Simulation summary

formula & symmetry & functional & distance between the nearest gold and tin atoms [Å] & distance between nearest gold atoms [Å] & distance between the nearest barium and gold atoms [Å] \\
\hline
orthorhombic Ba$_{4}$Au$_{3}$Sn & Pmm2, no. 25 & DFT-r2SCAN & 2.97 & 2.99 & 3.42 \\